Simulation summary

Calculations on K3GdCl6 (space group P21/c) with r²SCAN+rVV10 yield an effective density of valence states at 300 K of 2.4e+20 per cm³, a distance to the next valence band of its spin of 0.00 eV and a distance to the valence top of the other spin of 0.07 eV.
With r2SCAN, we obtain for RhPtSb (space group F-43m) a unscreened plasma energy of free electrons of 5.22 eV, a lowest plasmon of 17.88 eV, a plasmonic quality −ε1/ε2 at 633 nm of 0.43, a sunlight absorbed by an opaque piece of 43 %, a daylight through a 10 nm film of 39 % and a mean interband ε2 from 800 to 2500 nm of 28.
Calculations on C14H10N6O4Zn (space group Cc) with r²SCAN+rVV10 yield a nearest neighbours (N–H) of 1.04 Å, a nearest neighbours (C–H) of 1.08 Å, a nearest neighbours (C–O) of 1.25 Å, a nearest neighbours (N–N) of 1.30 Å, a nearest neighbours (C–N) of 1.36 Å and a nearest neighbours (Zn–N) of 2.08 Å.
Calculations on W2P3 (space group C2/m) with PET-OMAD-S (machine-learned potential) yield a volume of 15.2 Å³ per atom.
Calculations on Cs2NbI2Br4 (space group I4/mmm) with r²SCAN+rVV10 yield a hole mass (in the ab plane) of 1.7 m_e and a hole mass (along c) of 1.4 m_e.
Calculations on trigonal BaMg2As2 (0001) on a trigonal MgAl2C2 (0001) substrate with r²SCAN+rVV10 with HSE06 band edges yield a valence offset (film less substrate) of -0.162 eV and a conduction offset (film less substrate) of -1.11 eV.
With HSE06, we obtain for KAu2F7 (space group C2/c) a theoretical least direct gap of 4.11 eV, a theoretical band gap with spin-orbit coupling of 3.99 eV and a theoretical least direct gap with spin-orbit coupling of 4.00 eV.
Calculations on Ba2PdAuP2 (space group P-6m2) (at 2 GPa) with LDA (remark: doubtful: the average over energy may be far from the value at the Fermi level itself, and can even change the other way) yield a density of states within about 0.2 eV of the Fermi level of 0.230 states/eV per atom.
With r²SCAN+rVV10, we obtain for SiO2 (101) (I-42d) deposited on tetragonal SnO2 (101), coincidence cell 2 a shortest distance across of 1.68 Å.
With r2SCAN, we obtain for Hf2MoAl (space group P4/mmm) an elastic constant (C11) of 225 GPa, an elastic constant (C12) of 103 GPa, an elastic constant (C13) of 95.9 GPa, an elastic constant (C33) of 193 GPa, an elastic constant (C44) of 68.7 GPa and an elastic constant (C66) of 79.3 GPa.
With TASK, we obtain for GaAl6BN8 (space group F-43m) (remark: doubtful) a hole mass (harmonic mean over directions) of 0.698 m_e.
With r2SCAN, we obtain for MnIrS3 (space group R-3) a resistivity times mean free path along worst axis of 56.8 ×10⁻¹⁶ Ω m² and a spin polarisation of current of 100 %.
With r²SCAN+rVV10, we obtain for Sr2ZnO2Br2 (space group I4/mmm) a mean electron effective mass of 0.39 electron masses.
With r2SCAN, we obtain for CsHoCoSe3 (space group Cmcm) a mean spins with what they induce (Co) of 2.85 μB.
Calculations on the (001) K2CdSnS4 surface (space group I-42m) (10.1 Å film) with r2SCAN yield a surface electron affinity of 5.52 eV.
With r²SCAN+rVV10, we obtain for Cu (001)/Ni2Si (100) a work of separation of 3.22 J/m², a work of adhesion (at most twice the metal's surface energy) of 3.22 J/m², a contact angle of 53 degrees and a spacing of 1.45 Å.
With MACE-MPA-0 (machine-learned potential), we obtain for RbGaGeBrCl5 (space group P1) (remark: doubtful: the cell and its end members may not have kept one structure) an energy of mixing from RbGaGeBr6 and RbGaGeCl6 in the P312 structure of -2.623 meV/atom.
Calculations on Cm4TiO4Se4 (space group C2/m) with r2SCAN yield a sizes of spin moments (with spin-orbit coupling, Cm) of 6.16 μB.
Calculations on Ca2ScAg3 (space group P4/mmm) with r2SCAN yield a quadrupole coupling size (Sc) of 8.08 MHz and a highest NQR line (Sc) of 1.73 MHz.
Calculations on Ba3Mn2TaO9 (space group C2/m) with r²SCAN+U yield a Neel temperature of 195 K, a mean field temperature of 1090 K, a Curie Weiss temperature of 809 K, a magnon bandwidth of 301 meV and a fastest magnon speed of 16 km/s.
With r²SCAN+rVV10 with HSE06 band edges, we obtain for a hydrogen interstitial in CuIn3P2Te2 (space group P-4m2) a transition level above valence band (+1/-1) of 0.51 eV and a transition level below conduction band (+1/-1) of 0.30 eV.
With r²SCAN+rVV10 shifted to the HSE06 gap, we obtain for SrPb2O2Br2 (space group C2/m) a refractive index at long wavelengths of 2.08, an electronic permittivity of 4.33, a refractive index at 589 nm of 2.16, a birefringence at long wavelengths of 0.088, a birefringence at 589 nm of 0.092 and a Abbe number of 19.
With EAM (force field), we obtain for Co2Cu4Al (space group R3m) (remark: without LO-TO splitting) a highest zone-center phonon frequency of 294 cm⁻¹.
Calculations on Ti2NbSn (space group P4/mmm) with PBEsol (remark: without LO-TO splitting) yield a highest zone-center phonon frequency of 258 cm⁻¹.
Calculations on the (100) HgIn2Te4 surface (space group P-42c) with r²SCAN+rVV10 yield a surface energy of 0.41 J/m².
With r2SCAN, we obtain for Zr4Co3Ga (space group P4/mmm) a theoretical band gap of 0.00 eV.
Calculations on Y4Co3 (space group R-3m) with r2SCAN yield a states at the Fermi level of 0.30 per eV per atom.
With r²SCAN+rVV10 shifted to the HSE06 gap, we obtain for Hg2I3Cl (space group Pmm2) a refractive index at 589 nm (along a) of 2.45, a refractive index at 589 nm (along b) of 2.71 and a refractive index at 589 nm (along c) of 2.55.
With HSE06, we obtain for InGaTeS5 (space group P1) a lowest optical phonon at the zone centre (negative if imaginary) of 39.71 cm⁻¹.
Calculations on Zr2In2N (space group R-3m) with PBEsol yield an elastic constant C33 of 231.5 GPa, an elastic constant C44 of 37.95 GPa, a Poisson's ratio (Hill average) of 0.294, a longitudinal speed of sound in a polycrystal of 4.970 km/s, a transverse speed of sound in a polycrystal of 2.683 km/s and an elastic Debye temperature of 335.3 K.
Calculations on BaIn4Sn3 (space group P4/mmm) with r2SCAN yield a mean interband ε2 from 800 to 2500 nm of 34.
Calculations on In2Al2P3Sb (space group R3m) with HSE06 yield a theoretical band gap of 0.33 eV.